At the r2SCAN level, a (001)-oriented LiY2TlO surface (P4/mmm, no. 123) shows a surface energy of 1.24 J/m2.
According to MS-B86bl, the (11-20) surface of MgLaNi2Si2 (P-3m1) (8.2 Å film) (remark: doubtful: it includes the strain energy of another functional's geometry) has a surface energy of 1.32 J/m2.
At the r2SCAN+rVV10 level, a (211)-oriented TlNbI3BrCl2 surface (P1, no. 1) shows a surface energy of 0.15 J/m2.
According to r2SCAN, a (11-1)-oriented thortveitite-type Ca2As2O7 surface (C2/m, no. 12) (remark: perhaps lowered by a distortion) has a surface energy of 0.75 J/m2.
At the r2SCAN+rVV10 level, the (100) surface of Hg2Cd2TeSe3 (P-4m2) shows a surface energy of 0.35 J/m2.
At the r2SCAN level, a (121)-oriented RuZn16Sn15As24N8 surface (P1, no. 1) (remark: perhaps lowered by a distortion) shows a surface energy of 0.74 J/m2.
At the r2SCAN+rVV10 level, a (100)-oriented GeTe2 surface (Ibam, no. 72) shows a surface energy of 0.19 J/m2.
According to r2SCAN+rVV10, the (110) surface of K4P2O6·4H2O (Cc) (remark: may be polar) has a surface energy of 0.49 J/m2.
At the r2SCAN level, the (100) surface of Bi2W2O9 (Pbcn) (ending in half a plane of O over O and W) shows a surface energy of 0.92 J/m2.
According to r2SCAN, a (001)-oriented AgIn(SeO4)2 surface (C2/m, no. 12) (remark: may be polar) has a surface energy of 0.86 J/m2.
At the r2SCAN+rVV10 level, a (10-1)-oriented LiMg2SbP surface (P21, no. 4) (remark: may be polar) shows a surface energy of 0.72 J/m2.
At the r2SCAN level, a (100)-oriented Ti3GeO8 surface (P-4m2, no. 115) shows a surface energy of 0.94 J/m2.